{"compound": "magnesium cadmium oxide Mg3CdO4", "space_group": "Cm, #8", "method": "r2SCAN", "lattice thermal conductivity along the a axis at 300 K from the Boltzmann transport equation with r2SCAN [W m-1 K-1]": 19.03, "b-axis lattice thermal conductivity at 300 K from the Boltzmann transport equation with r2SCAN [W m-1 K-1]": 28.37, "r2SCAN BTE lattice thermal conductivity along c at 300 K [W m-1 K-1]": 18.28, "phonon MFP at 50% of cumulative κL at 300 K from the Boltzmann transport equation with r2SCAN [nm]": 27.8, "isotropic average of the lattice thermal conductivity tensor at 300 K without isotopic disorder (phonon Boltzmann equation, r2SCAN meta-GGA) [W m-1 K-1]": 23.07, "4ph share of heat-carrying phonon scattering at T = 300 K in r2SCAN [%]": 6.73}
{"compound": "yttrium gallium oxide Y3GaO6", "space_group": "Cmc2_1, #36", "method": "r2SCAN+rVV10", "lattice thermal conductivity along the a axis at 300 K from the Boltzmann transport equation with r2SCAN [W m-1 K-1]": 6.52, "b-axis lattice thermal conductivity at 300 K from the Boltzmann transport equation with r2SCAN [W m-1 K-1]": 5.22, "r2SCAN BTE lattice thermal conductivity along c at 300 K [W m-1 K-1]": 8.33, "phonon MFP at 50% of cumulative κL at 300 K from the Boltzmann transport equation with r2SCAN [nm]": 59.6, "isotropic average of the lattice thermal conductivity tensor at 300 K without isotopic disorder (phonon Boltzmann equation, r2SCAN meta-GGA) [W m-1 K-1]": 6.70, "proportion of heat-carrying phonon scattering due to four-phonon interactions in an r2SCAN BTE calculation at 300 K [%]": 4.1}
{"compound": "AgZn2BO4", "space_group": "I-42m, #121", "method": "r2SCAN", "lattice thermal conductivity along the a axis at 300 K from the Boltzmann transport equation with r2SCAN [W m-1 K-1]": 7.32, "b-axis lattice thermal conductivity at 300 K from the Boltzmann transport equation with r2SCAN [W m-1 K-1]": 7.32, "r2SCAN BTE lattice thermal conductivity along c at 300 K [W m-1 K-1]": 5.32, "phonon MFP at 50% of cumulative κL at 300 K from the Boltzmann transport equation with r2SCAN [nm]": 42.4, "isotropic average of the lattice thermal conductivity tensor at 300 K without isotopic disorder (phonon Boltzmann equation, r2SCAN meta-GGA) [W m-1 K-1]": 6.82, "proportion of heat-carrying phonon scattering due to four-phonon interactions in an r2SCAN BTE calculation at 300 K [%]": 12.9}
{"compound": "zinc beryllium telluride ZnBeTe2", "space_group": "P-4m2, #115", "method": "r2SCAN+rVV10", "lattice thermal conductivity along the a axis at 300 K from the Boltzmann transport equation with r2SCAN [W m-1 K-1]": 22.65, "b-axis lattice thermal conductivity at 300 K from the Boltzmann transport equation with r2SCAN [W m-1 K-1]": 22.65, "r2SCAN BTE lattice thermal conductivity along c at 300 K [W m-1 K-1]": 18.86, "phonon MFP at 50% of cumulative κL at 300 K from the Boltzmann transport equation with r2SCAN [nm]": 119.4, "isotropic average of the lattice thermal conductivity tensor at 300 K without isotopic disorder (phonon Boltzmann equation, r2SCAN meta-GGA) [W m-1 K-1]": 23.41, "proportion of heat-carrying phonon scattering due to four-phonon interactions in an r2SCAN BTE calculation at 300 K [%]": 11.6}